[r2SCAN+rVV10] ordered Ta0.5Nb0.5WS4 (Pmm2, #25): lightness (L*) = 62, redness (a*) = -3, b* (CIELAB color) = -6, C*ab = 7
[r2SCAN+rVV10] BaAg3Te3 (P6_3/m, #176): lightness (L*) = 53, redness (a*) = -2, b* (CIELAB color) = -13, C*ab = 13
[r2SCAN] Mg5Ag6Zn (Immm): lightness (L*) = 86, redness (a*) = -4, b* (CIELAB color) = -9, C*ab = 10
[r2SCAN] Y3Ta2N6 (I4/mmm, #139): lightness (L*) = 55, redness (a*) = -1, b* (CIELAB color) = -12, C*ab = 12
[r2SCAN] Mo2Rh3Pt3 (Pm, #6): lightness (L*) = 85, redness (a*) = 0.00, b* (CIELAB color) = -4, C*ab = 4
[r2SCAN] Nb3ZnN (Cmcm, #63): lightness (L*) = 79, redness (a*) = 1, b* (CIELAB color) = 2, C*ab = 2
[r2SCAN] Th2Rh6B (Fm-3m, #225): lightness (L*) = 71, redness (a*) = 6, b* (CIELAB color) = -3, C*ab = 7
[r2SCAN] ZrNi4Zn3 (Pmma, #51): lightness (L*) = 78, redness (a*) = -1, b* (CIELAB color) = 3, C*ab = 3